First-principles data

## Rh₂NiYSi₂ (No. 74)
DFT (r2SCAN) results
width of the hyperbolic region: 0.00 eV
average imaginary part of the interband relative permittivity (800–2500 nm): 28

## Cu₃Pd₉B₅ (No. 189)
DFT (r2SCAN) results
width of the hyperbolic region: 0.00 eV
average imaginary part of the interband relative permittivity (800–2500 nm): 44